Computed values

Q: What does r2SCAN give for carbon replacing silicon at the interface between TiN(001) and Si(001) (impurity sheet density 1.35×10¹⁴ cm⁻²) (remark: an idealized interface; this method failed its lab check)?
A: The E(impurity at interface) − E(impurity in bulk Si) is -0.90 eV and the electron Schottky barrier height shift, doped minus undoped is -0.16 eV.

Q: What does r2SCAN give for interstitial H at the interface of Al(001) with As-terminated GaAs(001) (impurity sheet density 1.56×10¹⁴ cm⁻²) (remark: an idealized interface; this method failed its lab check on Si and Ge)?
A: The ΔE_seg (GaAs bulk → interface) is -1.80 eV, the E(impurity at interface) − E(impurity in bulk Al) is -0.68 eV, the energy of transfer from bulk GaAs to bulk aluminum is -1.12 eV and the electron Schottky barrier height shift, doped minus undoped is 0.02 eV.

Q: What does r2SCAN give for Ge in place of Si at the interface of NiSi(100) on Si(111) (1.3×10¹⁴ per cm²) (remark: the contact is strongly strained; an idealized interface; this method failed its lab check)?
A: The E(impurity at interface) − E(impurity in bulk Si) is -0.01 eV, the ΔE_seg (NiSi bulk → interface) is -0.44 eV and the energy to move the dopant from the silicon interior to the NiSi interior is 0.43 eV.

Task: estimate the r2SCAN result for Pt_Ni at the NiSi₀.₅Ge₀.₅(010)/Si₀.₅Ge₀.₅(001) interface (impurity sheet density 0.81×10¹⁴ cm⁻²) (remark: an idealized interface; this method failed its lab check).
Answer: ΔE_seg (NiSi₀.₅Ge₀.₅ bulk → interface) -0.37 eV and electron Schottky barrier height shift, doped minus undoped -0.01 eV

Q: What does HSE06 give for substitutional N on Ge or Si sites at the Ge/Si(001) interface (impurity sheet density 1.69×10¹⁴ cm⁻²) (remark: another sort of site lies lower)?
A: The E(impurity at interface) − E(impurity in bulk Si) is -0.04 eV, the E(impurity at interface) − E(impurity in bulk Ge) is -0.48 eV and the partitioning energy (bulk Ge minus bulk Si) is 0.44 eV.

Q: What does r2SCAN give for O dopant on the interfacial P site of the TiN(001)/InP(001) contact (impurity sheet density 1.43×10¹⁴ cm⁻²) (remark: a nearly equal site gives another shift; the reference site may not be converged; a lone dopant may differ; an idealized interface; this method failed its lab check on Si and Ge)?
A: The ΔE_seg (InP bulk → interface) is -1.37 eV.

Q: What does r2SCAN give for interfacial As occupying an Ge-or-Si site in the C49-TiSi₂(010)/Si₀.₅Ge₀.₅(001) contact (impurity sheet density 1.62×10¹⁴ cm⁻²) (remark: the reference site may not be converged; an idealized interface; this method failed its lab check)?
A: The ΔE_seg (Si₀.₅Ge₀.₅ bulk → interface) is -1.55 eV, the ΔE_seg from C49-TiSi₂ is -1.42 eV and the partition energy between C49-TiSi₂ and Si₀.₅Ge₀.₅ (E in C49-TiSi₂ minus E in Si₀.₅Ge₀.₅) is -0.13 eV.